Crystal & Symmetry & Theory & Result \\
\hline
B2 ScIr & Pm-3m & PBEsol with spin–orbit coupling & (1/ρ)(dρ/dT) at 300 K 0.37 % per K; electrical resistivity at 77 K 0.82 micro-ohm cm; ρ_wire (8 nm, 300 K, best of three axes) 34 micro-ohm cm; electronic mean free path λ at T = 300 K weighted by contribution to the current 78 nm; Drude relaxation time at 300 K 110 fs; electronic thermal conductivity from the Wiedemann–Franz law at 300 K 150 W/(m·K) \\
Cd1 O6 Ta2 & C2/m & DFT (LDA) & theoretical band gap 3.61 eV \\